Simulation summary

formula  space group  functional  per cent change in a-axis length for a unit-cell volume change of 1 per cent  percent change in lattice parameter b per 1% change in volume  Δc/c_0 in percent at a ΔV/V_0 of 1%
Zr2Sc  No. 63  r2SCAN  0.36  0.33  0.31